Calculated properties

According to r²SCAN+D4, Bi2SbSe3 [P-3m1] has a net moment of 0.00 μB per atom. According to DFT-r2SCAN, CaLi4SeI4 [#156] has a net moment of 0.00 μB per atom. According to DFT-r2SCAN, ZrSr2GeO6 [#87] has a net moment of 0.00 μB per atom. At the r²SCAN+U level, CoLiKO3 [#63] shows a net moment of 0.00 μB per atom. At the DFT-PBEsol level, Mn3NiAl4 [C2/m] shows a net moment of 0.65 μB per atom. At the DFT-r2SCAN level, Au5Pt4 [#139] shows a net moment of 0.00 μB per atom. At the r²SCAN+U level, Rb2KPuBr6 [P21/c] shows a net moment of 0.50 μB per atom. According to DFT-r2SCAN, MnGe2Se4 [#40] has a net moment of 0.00 μB per atom. According to DFT-PBEsol, Cu8Co [I4/mmm] has a net moment of 0.13 μB per atom. At the DFT-r2SCAN level, Ti4MnFe [P4/mmm] shows a net moment of 0.37 μB per atom. At the DFT-r2SCAN level, MoNa3O4 [#121] shows a net moment of 0.12 μB per atom. At the DFT-r2SCAN level, ordered ZnSnAs0.5P1.5 [#5] shows a net moment of 0.00 μB per atom.